DFT results

## Hf4OsCu3 (P4/mmm)
GGA-PBE results
crystallographic density D<sub>x</sub>: 13.23 g/cm3
decomposition energy ΔE<sub>d</sub> (compound minus competing phases): 36 meV/atom
atomisation energy per atom: 5.84 eV atom⁻¹
electronic DOS g(E<sub>F</sub>): 0.85 per eV per atom